DFT results

r²SCAN gives SrPdAg2In [Imm2, #44] a first-neighbor distance r(Pd–Ag) of 2.69 angstrom, a first-neighbor distance r(Pd–In) of 2.72 angstrom and a first-neighbor distance r(Sr–Pd) of 3.29 angstrom.
PBEsol predicts that BaMgLa2O5 [Immm] has a hole eff. mass (directional harmonic avg.) of 2.079 mₑ, a Hill-averaged shear modulus G_H of 55.08 GPa, a modulus of elasticity (Hill average) of 142.7 GPa, a ν_VRH of 0.295 and a longitudinal wave velocity of the polycrystalline aggregate of 5.490 km s⁻¹.
r²SCAN+rVV10 shifted to the HSE06 gap predicts that Sc2Te3 [C2/c] has a refractive index at 589 nm in a direction 17° from the a axis of 3.88, a refractive index along the b axis at 589 nm of 4.19 and a refractive index at 589 nm at 36° to the c axis of 4.77.
r²SCAN+rVV10 predicts that C36H28CuN2O2 [P-1] has an average Bader volume of N of 12.8 Å^3, an average Bader volume of H of 6.8 Å^3, an average Bader volume of Cu of 12.5 Å^3, an average Bader volume of C of 10.6 Å^3 and an average Bader volume of O of 14.4 Å^3.
r²SCAN gives the (001) surface of Y3Ni2Ga9 [Immm] (remark: on (001), next to Ga and Y) an energy barrier for H2 dissociation from the molecularly adsorbed state (r²SCAN) of 0.33 eV, a DFT-r2SCAN reaction barrier for H2 dissociation starting from the free molecule and clean surface of 0.125 eV, an adsorption energy ΔE_ads of H2 dissociated into neighboring fragments, calculated with r2SCAN of -0.55 eV and an energy of the H2 dissociation transition state with the r2SCAN functional of 0.12 eV.
PBEsol gives In2Ga3AlP6 [P-4m2, #115] an average electron effective mass of 0.12 mₑ.
r²SCAN gives RhPtAgSn [F-43m, #216] a L* of 75, a CIELAB red-green coordinate a* of 0.00, a b* coordinate in CIELAB colour space of 6 and a CIELAB chroma C* of 6.
r²SCAN gives Y3Rh4 [R-3] a Re(ε) at 633 nm of -0.96 and an imaginary part of the dielectric function at 633 nm of 17.